DFT results

With r²SCAN, we obtain for rhombohedral Mn4 Nb1 Zr1 (R3m) a cohesive energy Ec of 4.23 eV/atom, a DOS at the Fermi level of 0.68 per eV per atom, a band-structure Sommerfeld coefficient γ_band of 9.60 mJ/(mol K²) and a density of 7.10 g/cm3.
With r²SCAN, we obtain for tetragonal Ga1 In8 Mg2 (P4/mmm) a cohesive energy Ec of 2.34 eV/atom, a DOS at the Fermi level of 0.38 per eV per atom, a band-structure Sommerfeld coefficient γ_band of 9.8 mJ/(mol K²) and a density of 6.36 g/cm3.
With r²SCAN, we obtain for tetragonal In1 Mn2 Ti3 (P4/mmm) a cohesive energy Ec of 3.99 eV/atom, a DOS at the Fermi level of 0.40 per eV per atom, a band-structure Sommerfeld coefficient γ_band of 5.58 mJ/(mol K²) and a density of 6.79 g/cm3.
Calculations on tetragonal In5 Mg1 Sn1 (P4/mmm) with r²SCAN yield a cohesive energy Ec of 2.42 eV/atom, a DOS at the Fermi level of 0.41 per eV per atom, a band-structure Sommerfeld coefficient γ_band of 6.72 mJ/(mol K²), a density of 6.42 g/cm3 and a DFT+SOC formation energy of 0.006 eV/atom.
With r²SCAN, we obtain for NpIn7 (Fm-3m) a cohesive energy Ec of 2.81 eV/atom, a DOS at the Fermi level of 0.53 per eV per atom, a band-structure Sommerfeld coefficient γ_band of 10.00 mJ/(mol K²), a density of 8.32 g/cm3 and a DFT+SOC formation energy of -0.153 eV/atom.
Calculations on rhombohedral Co1 Mn3 Ti2 (R-3m) with r²SCAN yield a cohesive energy Ec of 4.15 eV/atom, a DOS at the Fermi level of 0.72 per eV per atom, a band-structure Sommerfeld coefficient γ_band of 10.20 mJ/(mol K²) and a density of 6.25 g/cm3.
Calculations on cubic Ag2 Ce1 In1 (Fm-3m) with r²SCAN yield a cohesive energy Ec of 3.39 eV/atom, a DOS at the Fermi level of 0.43 per eV per atom, a band-structure Sommerfeld coefficient γ_band of 4.08 mJ/(mol K²) and a density of 8.60 g/cm3.
Calculations on tetragonal In8 Mg2 Zn1 (P4/mmm) with r²SCAN yield a cohesive energy Ec of 2.22 eV/atom, a DOS at the Fermi level of 0.39 per eV per atom, a band-structure Sommerfeld coefficient γ_band of 10.2 mJ/(mol K²) and a density of 6.45 g/cm3.